At the r²SCAN+rVV10 level, TaMoSe2S2 (No. 187) shows a bulk elastic modulus of 53 GPa.
According to r2SCAN, Sc3TaN4 (R-3m) has a bulk elastic modulus of 245 GPa.
According to r2SCAN, CaMgAu6 (No. 25) has a bulk elastic modulus of 103 GPa.
At the PET-MAD-S 1.6+D3(BJ) (machine-learned potential) level, GeBi6Te10 (R-3m) shows a bulk elastic modulus of 30 GPa.
According to PBEsol, Mg2Pd2H (No. 64) has a bulk elastic modulus of 101 GPa.
According to r2SCAN, Ta4MoFe (P4/mmm) has a bulk elastic modulus of 219 GPa.
At the r2SCAN level, Sc2GeTe4 (No. 12) shows a bulk elastic modulus of 41 GPa.
According to PBEsol, HfZr2N3 (No. 164) has a bulk elastic modulus of 274 GPa.
According to PET-OMat-S (machine-learned potential), RhCu2Al4 (No. 65) has a bulk elastic modulus of 125 GPa.
At the r2SCAN level, Ca5Al3 (No. 140) shows a bulk elastic modulus of 30 GPa.
At the r²SCAN+rVV10 level, CuH3IO6·H2O (P212121) shows a bulk elastic modulus of 50 GPa.
According to r2SCAN, Sr4Pt3Cu (Pmm2) has a bulk elastic modulus of 49 GPa.
According to r2SCAN, Al2CTe (Pna21) has a bulk elastic modulus of 95 GPa.
According to rigid-ion Morse (force field), Ba2SrO3 (No. 164) has a bulk elastic modulus of 63 GPa.
According to r²SCAN+rVV10, In2SbS (No. 123) has a bulk elastic modulus of 65 GPa.
At the r2SCAN level, Y6C2S (No. 12) shows a bulk elastic modulus of 64 GPa.